Computed values

r²SCAN+rVV10 predicts that tetragonal CuBeS2 [I-42d] has a unit cell volume of 251.2 Å³, a number of atoms in the cell of 16 and a volume per atom of 15.70 Å³.
r²SCAN+D3(BJ) predicts that tetragonal CsAgF2 [P4/mmm] has a unit cell volume (4 atoms) of 83.87 Å³ and a volume per atom of 20.97 Å³.